AlZn₂CuTe₄ in I4̄2m by r2SCAN+rVV10 => electron effective mass in the ab plane 0.14 mₑ, effective electron mass in the c direction 0.15 mₑ
Ga₂BaBr₈ in P2/c by r2SCAN+rVV10 => calculated lowest direct bandgap 3.79 eV